DFT (r2SCAN) gives MoPd4 (space group I4/m) (+3% biaxial strain parallel to (001)) a theoretical band gap Eg of 0.00 eV.

hybrid DFT (HSE06) gives the (101) surface of MgRh5Zr4 (space group P4/mmm) (film 12.7 angstroms in thickness) a theoretical band gap Eg of 0.00 eV.